Calculations on tetragonal Ca2Ba2As2O [No. 139] with the RPA on formation and cohesion (on r²SCAN's orbitals) yield a cohesive energy by the RPA of 4.04 eV per atom and a formation energy by the RPA of -1.92 eV per atom.